{"compound": "HgIr2Tb2", "space_group": "Immm", "method": "r²SCAN", "unit-cell volume (Z = 2) [Å³]": 214.1}
{"compound": "C2Fe3Ga", "space_group": "P6_3/mmc", "method": "HISS", "remark": "doubtful", "unit-cell volume (Z = 2) [Å³]": 120.3}
{"compound": "Bi4Co3Rh", "space_group": "P-3m1", "method": "r²SCAN", "unit-cell volume [Å³]": 163.2, "number of atoms in the cell": 8}
{"compound": "Pd3AuSn2", "space_group": "Pmc21", "method": "r²SCAN", "unit-cell volume (Z = 2) [Å³]": 209.4}
{"compound": "Li4Mg8GaAg3", "space_group": "Pm-3m", "method": "GGA-PBE", "unit-cell volume (16 atoms) [Å³]": 297.9, "volume per atom [Å³]": 18.62}
{"compound": "AsBaGeMn2", "space_group": "P4/mmm", "method": "GGA-PBE", "unit-cell volume (10 atoms) [Å³]": 218.8}
{"compound": "K2OS2Ti", "space_group": "Cc", "method": "GGA-PBE", "unit-cell volume (24 atoms) [Å³]": 561.8}
{"compound": "SnGe2Te3", "space_group": "Immm", "method": "GGA-PBEsol", "unit-cell volume [Å³]": 328.5, "number of formula units Z": 2}